DFT results

[r2SCAN+rVV10] antiperovskite SnBa3O: real relative permittivity (n² − k²) at 633 nm = 7.0, Im(ε) at 633 nm = 12
[HSE06] Mg2Ba2Sb2O in P63/mmc, No. 194: electronic contribution to the dielectric constant = 7.74, n = 2.78, linear birefringence = 0.392, sub-gap reflectivity R = 0.222, high-frequency polarizability α∞ = 32.7 Å³ per formula unit
[r2SCAN] B8 AlP, (11-20) surface plane, outermost layer AlP, subsurface AlP: outward displacement of the outermost P atoms relative to the slab centre = 0.63 angstrom, outward displacement of the outermost Al atoms relative to the slab centre = -0.24 angstrom
[r2SCAN] NdB6 in Pm-3m, No. 221: occupation n_5d per Nd atom = 1.7, centroid of the occupied Nd 5d PDOS (EF = 0) = -4.68 eV, occupation n_2p per B atom = 2.5, centroid of the occupied B 2p PDOS (EF = 0) = -6.08 eV
[r2SCAN] In4Zr3Sc in P4/mmm, No. 123: E_form = -0.5 eV atom⁻¹
[evGW0@r2SCAN] In5LiS4Se4 in P-42m, No. 111, +1% [110] uniaxial strain: calculated minimum direct band gap = 2.357 eV
[r2SCAN+rVV10 with HSE06 band edges] InMg2LiSe4 in Pmn21, No. 31, Se vacancy (V(Se)), 4b site (0.25, 0.33, 0.12), under growth conditions most favorable to the defect (remark: further charges may be stable): defect formation energy E^f for a mid-gap Fermi level = 1.74 eV
[r2SCAN+SOC] HfZrSeS5 in Pm, electrons (remark: The undoped crystal's own electrons and holes change the coefficient by 10 μV/K or more up to 10¹⁸ per cm³ at 900 K, and the second set's often at heavier doping and lower temperature too. Those values hang on the gap, and on giving electrons and holes the same relaxation time. r2SCAN usually makes a gap too narrow. HSE06 gives these bands a gap of 1.76 eV): thermopower at 600 K for a doping level of 1e+18 cm⁻³ = -660 uV/K, thermopower at 600 K for a doping level of 1e+19 cm⁻³ = -462 uV/K, thermopower at 600 K for a doping level of 1e+20 cm⁻³ = -267 uV/K, thermopower at 600 K for a doping level of 1e+21 cm⁻³ = -94 uV/K
[HSE06] Bi in place of Ge or Si at the interface of Ge on Si(111), 1.95×10¹⁴ per cm²: segregation energy from bulk Si = 0.00 eV, segregation energy from bulk Ge = -0.19 eV, partitioning energy (bulk Ge minus bulk Si) = 0.19 eV
[r2SCAN] TaK2O3F in I4mm, No. 107: splitting of the top two valence bands = 0.61 eV
[r2SCAN+SOC] BaGe2As2 in P42mc, No. 105 (remark: The undoped crystal's own electrons and holes change the coefficient by 10 μV/K or more up to 10¹⁸ per cm³ at 600 K and up to 10¹⁹ at 900 K, and the second set's often at heavier doping and lower temperature too. Those values hang on the gap, and on giving electrons and holes the same relaxation time. r2SCAN usually makes a gap too narrow. HSE06 gives these bands a gap of 0.69 eV): 300 K thermoelectric power (TEP) without doping = -40 uV/K, 600 K thermoelectric power (TEP) without doping = -36 uV/K, 900 K thermoelectric power (TEP) without doping = -28 uV/K
[a dielectric-dependent hybrid+SOC] PbHfO3/KTaO3 on KTaO3(001): band offset VBM(PbHfO3) − VBM(KTaO3) = 0.901 eV, calculated energy gap of PbHfO3 = 3.048 eV, calculated energy gap of KTaO3 = 3.775 eV
[r2SCAN] Al3MoY2 in R-3m, No. 166: volume per atom = 20 Å3/atom
[r2SCAN] ZnCa2P2 in Cmc21, No. 36: maximum thickness-shear-mode (TSM) coupling coefficient k² = 11.2 %, maximum effective transverse piezoelectric coefficient e31,f = 1.07 C m⁻², largest piezoelectric energy harvesting (PEH) figure of merit = 7.6 GPa
[r2SCAN+rVV10 with HSE06 band edges] CsAsSe2 in Pbca, No. 61, P substituting for Se (P(Se)), Wyckoff position 8c at (0.02, 0.63, 0.72) (remark: further charges may be stable): ZPL energy for electron capture by the 0 charge state = 1.06 eV, reorganization energy for electron capture by the q = 0 defect = 0.45 eV, mean phonon energy of the q → q − 1 electron-capture transition with q = 0 = 17 meV, lower-bound Huang-Rhys factor for capture of an electron by the defect with charge 0 = 26.8, classical barrier height Eb for radiationless electron capture at defect charge 0 = 0.20 eV, peak photon energy emitted if electron capture by the 0 charge state is radiative = 0.60 eV
[r2SCAN+rVV10] CsLiHgTe2 in I-4m2: CBM effective mass = 0.17 m₀
[r2SCAN with HSE06 band edges] SrGeTeO6 in P312, No. 149, Te self-interstitial (Te(i)) (remark: further charges may be stable): (4+/3+) transition level above the valence band = 2.02 eV, (4+/3+) transition level below the conduction band = 3.11 eV, (3+/2+) triple donor level above the valence band = 2.24 eV, (3+/2+) triple donor level below the conduction band = 2.89 eV, (2+/+) double donor level above the valence band = 3.08 eV, (2+/+) double donor level below the conduction band = 2.05 eV
[r2SCAN] MgYCa2S4 in P2/m, No. 10: EFG Vzz (Y) = 1.29 ×10²¹ V/m², EFG asymmetry parameter η at the Y site = 0.64, EFG Vzz (Mg) = 0.22 ×10²¹ V/m², EFG asymmetry parameter η at the Mg site = 0.81, magnitude of CQ(Mg) = 1.05 MHz, position of the highest-frequency peak in the magnesium NQR spectrum = 0.287 MHz
[r2SCAN] Y8P3NTe4 in R-3m, No. 166: EFG Vzz (P) = -0.76 ×10²¹ V/m², EFG asymmetry parameter η at the P site = 0.85, EFG Vzz (N) = 0.09 ×10²¹ V/m², EFG asymmetry parameter η at the N site = 0.00, magnitude of CQ(N) = 0.045 MHz, position of the highest-frequency peak in the nitrogen NQR spectrum = 0.034 MHz
[r2SCAN] CoFeNdSi2 in I-4m2, No. 119: E_form = -0.6 eV atom⁻¹
[HSE06] GeZr3C3Sn in Amm2, No. 38: softest optical mode frequency at q = 0 (negative if unstable) = 44.62 1/cm
[HSE06 with r2SCAN's spin-orbit shift] 1L-YOBr/1L-BiOI: calculated energy gap of BiOI = 2.01 eV, calculated energy gap of YOBr = 5.89 eV
[r2SCAN] AlYSi in Cmcm, No. 63: L* = 77, redness (a*) = 1, colour coordinate b* = -2, C* = 2
[r2SCAN] Pt2Ta in Cmcm, No. 63, +1.5% [100] uniaxial strain (remark: without LO-TO splitting): ω_max(Γ) = 174 1/cm
[r2SCAN+rVV10 with HSE06 band edges] W(110) on TeO2(100) (paratellurite structure) (remark: the interface didn't stay intact): n-type Schottky barrier height = 1.65 eV
[r2SCAN+rVV10] Ba6Te5S in C2/m, No. 12 (remark: without LO-TO splitting): ω_max(Γ) = 149 1/cm
[r2SCAN] GaHf2As3 in P-4m2, No. 115: reflectance at a wavelength of 450 nm = 46 %, reflectance at a wavelength of 550 nm = 40 %, reflectance at a wavelength of 633 nm = 42 %, reflectance at a wavelength of 650 nm = 42 %
[r2SCAN] Ni4AuN in C2/c: DOS at EF with SOC = 0.67 per eV per atom
[r2SCAN] Mn3As2 in C2/m, No. 12: NN Mn–As separation = 2.50 angstrom
[PET-MAD-S 1.6 (machine-learned potential)] W2PbSrO8 in I-4, No. 82: compression modulus = 74 GPa
[r2SCAN] SrZnSbH in P4/nmm: occupation n_3d per Zn atom = 10, centroid of the occupied Zn 3d PDOS (EF = 0) = -7.63 eV, occupation n_5s per Sb atom = 1.8, centroid of the occupied Sb 5s PDOS (EF = 0) = -9.32 eV, occupation n_5p per Sb atom = 4.7, centroid of the occupied Sb 5p PDOS (EF = 0) = -2.51 eV
[r2SCAN] OsRb2O2Br4 in I4/mmm, No. 139: electronic band gap at the r2SCAN level without SOC = 1.92 eV